When LiTmIn2Cl6 (P2_1/c, no. 14) is calculated with r2SCAN+rVV10, the minimum Li–Cl interatomic distance is 2.54 Å, the minimum Tm–Cl interatomic distance is 2.58 Å and the minimum In–Cl interatomic distance is 3.20 Å.
We ran DFT-r2SCAN on YCrB4 (Pbam) and found that its nearest-neighbour spacing d(B–B) is 1.72 Å, its minimum Cr–B interatomic distance is 2.28 Å and its minimum Y–B interatomic distance is 2.62 Å.
We ran DFT-r2SCAN on Hf3Pd4Bi4 (I-42m) and found that its minimum Hf–Pd interatomic distance is 2.69 Å and its minimum Pd–Bi interatomic distance is 2.76 Å.
We ran DFT-r2SCAN on YMgAu (P-62m, no. 189) and found that its minimum Mg–Au interatomic distance is 2.77 Å and its minimum Y–Au interatomic distance is 3.07 Å.